## pyrochlore iridate Y<sub>2</sub>Ir<sub>2</sub>O<sub>7</sub>
PBEsol results
unit cell volume (Z = 8): 1033 Å³
volume per atom: 11.74 Å³

## Ca8Ni3Pb in Pm
PET-OMat-S (machine-learned potential) results
conventional cell volume (12 atoms): 371.6 Å³

## orthorhombic CsKS<sub>2</sub> in Imm2
PBEsol results
unit cell volume (8 atoms): 296.6 Å³

## HfZr3Sb2P2 in Cm
r²SCAN results
cell volume V: 337.8 Å³
number of formula units Z: 2

## CsGeI3 in R3m
r²SCAN+rVV10 results
unit cell volume (hexagonal axes): 630.3 Å³
number of formula units Z: 3
volume per atom: 42.02 Å³

## EuF3 in Pnma
PBE+D3 results
conventional cell volume: 207.5 Å³
number of formula units Z: 4

## InGa3As4 in Cm
PET-MAD-S 1.6 (machine-learned potential) results
cell volume: 387.9 Å³
number of atoms in the cell: 16

## monoclinic ScInSi<sub>2</sub>O<sub>7</sub> in C2
SevenNet-0 (machine-learned potential) results
cell volume (Z = 2): 267.2 Å³
volume per atom: 12.14 Å³

## tetragonal KLaTi<sub>2</sub>O<sub>6</sub> in P4/mmm
mBEEF results
unit cell volume: 119.6 Å³
number of atoms in the cell: 10

## BaSrAlTaO6 in P63/mmc
r²SCAN results
conventional cell volume: 506.4 Å³
number of formula units Z: 4
volume per atom: 12.66 Å³

## monoclinic ZnCuW<sub>2</sub>S<sub>8</sub> in C2
rev-vdW-DF2 results
conventional cell volume (Z = 2): 507.3 Å³

## rhombohedral CeNF in R-3m
r²SCAN+D3(BJ) results
volume of the unit cell (hexagonal axes, Z = 6): 257.2 Å³

## rhombohedral YInS<sub>3</sub> in R3c
BEEF-vdW results
volume of the conventional unit cell (hexagonal axes): 738.3 Å³
number of formula units Z: 6

## In3AlO6 in R3
PBE results
cell volume V (hexagonal axes): 356.9 Å³
number of formula units Z: 3

## monoclinic YHTeSe in Pm
vdW-DF2 results
unit-cell volume (Z = 2): 238.1 Å³

## orthorhombic ScNbNi<sub>6</sub> in Pmm2
r²SCAN results
conventional cell volume (Z = 1): 98.08 Å³

## Pb4MgSnTe6 in P-3m1
PBE results
unit cell volume: 402.5 Å³
number of formula units Z: 1
volume per atom: 33.54 Å³

## monoclinic Sc<sub>5</sub>NbRu<sub>8</sub>In<sub>2</sub> in P2/m
r²SCAN results
unit cell volume (16 atoms): 259.2 Å³

## pre-perovskite PbTiO3 in I4/m
PET-OMat-S (machine-learned potential) results
cell volume V (Z = 8): 614.2 Å³

## BN in Fmm2
vdW-DF-cx results
unit cell volume (8 atoms): 69.43 Å³

## cubic Fe4ErAs12 in No. 204
PBE results
cell volume: 577.7 Å³
number of atoms in the cell: 34

## rhombohedral CaRhF<sub>6</sub> in R-3
r²SCAN results
unit-cell volume (hexagonal axes): 349.2 Å³
number of formula units Z: 3
volume per atom: 14.55 Å³

## monoclinic CoTeO<sub>4</sub> in P2<sub>1</sub>/c
r²SCAN+rVV10 results
conventional cell volume: 132.1 Å³
number of formula units Z: 2

## rhombohedral SrGa<sub>2</sub>PtO<sub>6</sub> in R-3
LDA results
volume of the unit cell (hexagonal axes, 30 atoms): 396.4 Å³
volume per atom: 13.21 Å³

## cubic cerium monosulfide in Fm-3m
r²SCAN results
cell volume (Z = 4): 195.1 Å³

## tetragonal B<sub>3</sub>PSb<sub>2</sub> in I-4m2
PBEsol results
volume of the unit cell (Z = 2): 186.6 Å³

## Sr2LuRuO6 in P21/c
r²SCAN results
cell volume: 266.8 Å³
number of formula units Z: 2

## orthorhombic Ba<sub>4</sub>AsCl<sub>5</sub> in Immm
HSE06 results
unit cell volume (Z = 2): 735.6 Å³

## rhombohedral GeSiCSn in R3m
rev-vdW-DF2 results
unit cell volume (hexagonal axes, Z = 3): 212.1 Å³

## ScGa2CrSe6 in P21/c
r²SCAN+rVV10 results
volume of the conventional unit cell: 983.2 Å³
number of formula units Z: 4

## monoclinic MoSnS<sub>2</sub>Se<sub>2</sub> in Pm
r²SCAN+rVV10 results
cell volume V (Z = 1): 136.8 Å³
volume per atom: 22.80 Å³

## ZnCdGa4O8 in C2/m
HSE06 results
volume of the conventional unit cell: 303.1 Å³
number of formula units Z: 2
volume per atom: 10.82 Å³